Calculated properties

| Crystal | Space group | Method | Result |
|---|---|---|---|
| SrZn11 | I41/amd | r2SCAN | elastic stiffness constant C11 162 GPa; elastic stiffness constant C12 40.6 GPa; elastic stiffness constant C13 41.2 GPa; elastic stiffness constant C33 164 GPa; elastic stiffness constant C44 59.0 GPa; elastic stiffness constant C66 52.2 GPa |
| trigonal Co2Ga3 | P-3m1, #164 | HISS | lowest optical phonon frequency at Γ (imaginary shown as negative) 151.1 1/cm |